DFT results

DFT-HSE06 predicts that CrF2 (chromium(II) fluoride) (space group P21/c) (remark: without scattering by spins) has an a-axis lattice thermal conductivity at 300 K (BTE, HSE06) of 4.44 W m⁻¹ K⁻¹, a lattice thermal conductivity along the b axis at 300 K from the Boltzmann transport equation with HSE06 of 5.17 W m⁻¹ K⁻¹, a c-axis lattice thermal conductivity at 300 K from the Boltzmann transport equation with HSE06 of 10.25 W m⁻¹ K⁻¹, a HSE06-BTE average κ_lat at 300 K with no isotope scattering of 5.83 W m⁻¹ K⁻¹ and a highest principal lattice thermal conductivity at 300 K from the Peierls–Boltzmann equation with the HSE06 hybrid functional of 10.25 W m⁻¹ K⁻¹.

DFT-HSE06 gives Cu1 Ga1 S1 Se1 (space group I212121) an a-axis lattice thermal conductivity at 300 K (BTE, HSE06) of 6.32 W m⁻¹ K⁻¹, a lattice thermal conductivity along the b axis at 300 K from the Boltzmann transport equation with HSE06 of 6.68 W m⁻¹ K⁻¹, a c-axis lattice thermal conductivity at 300 K from the Boltzmann transport equation with HSE06 of 6.81 W m⁻¹ K⁻¹, a HSE06 BTE mean free path Λ_50 at 50% thermal conductivity accumulation at 300 K of 154.8 nm, a HSE06-BTE average κ_lat at 300 K with no isotope scattering of 6.65 W m⁻¹ K⁻¹ and a HSE06-BTE ratio of four-phonon to total scattering for heat-conducting modes at T = 300 K of 12.3 %.